Simulation summary

r²SCAN run on KCuF5 in Immm finished: E_f = -1.88 eV/atom
GGA-PBEsol run on V3Ga in P63/mmc finished: E_f = -0.11 eV/atom
r2SCAN+rVV10 run on Se2O5 in P21/c finished: E_f = -0.57 eV/atom [observed: formation enthalpy -415.33 kJ/mol (298 K)]
r²SCAN run on SrIn5 in Cmmm finished: E_f = -0.27 eV/atom
r2SCAN+rVV10 run on Se4O4 in I4 finished: E_f = -0.19 eV/atom
r²SCAN run on YGaNpO6 in P-31c finished: E_f = -2.97 eV/atom
MS-PBEl run on Au2Ge3 in P63/mmc finished: E_f = -0.03 eV/atom
r²SCAN run on K6PuO6 in R-3 finished: E_f = -1.98 eV/atom
r²SCAN run on Cu5Si in Amm2 finished: E_f = 0.00 eV/atom
GGA-PBEsol run on PtInSi in P4/nmm finished: E_f = -0.51 eV/atom
r²SCAN run on Mn2AgAu9 in P4/mmm finished: E_f = -0.15 eV/atom
r2SCAN+rVV10 run on Ba2UAs3 in C2/m finished: E_f = -1.25 eV/atom
r²SCAN run on Pt3C in C2/m finished: E_f = 0.06 eV/atom
r2SCAN+rVV10 run on Cs3K3Te4Se2 in P-62m finished: E_f = -1.03 eV/atom
HSE run on Ba2Tc3O8 in Cmmm finished: E_f = -2.04 eV/atom
vdW-DF2 run on Ti5Se6 in R-3m finished: E_f = -0.86 eV/atom
r2SCAN+rVV10 run on C12H8AgF3N2O4S in P-1 finished: E_f = -0.43 eV/atom
r²SCAN run on MoOs3Si4 in R3 finished: E_f = -0.35 eV/atom
PET-OMAD-S (machine-learned potential) run on Zr2PtIrSi2 in Pmn21 finished: E_f = -1.20 eV/atom
PET-OMat-S (machine-learned potential) run on Ti5Rh4Co in P4/mmm finished: E_f = -0.67 eV/atom
GGA-PBEsol run on Ga2Hf5N3 in R-3m finished: E_f = -1.35 eV/atom
HSE run on Al5PSb4 in R3m finished: E_f = -0.32 eV/atom
r²SCAN run on BaRhAg2 in R3m finished: E_f = -0.10 eV/atom
r2SCAN+U run on MgV3(P2O7)2 in P21/c finished: E_f = -2.52 eV/atom